Simulation summary

According to r²SCAN+rVV10, MgMnS2 [Pmma] has a magnetic moment of 0.00 μB per formula unit.
According to HSE, zinc-blende AlSb has a magnetic moment of 0.00 μB per formula unit.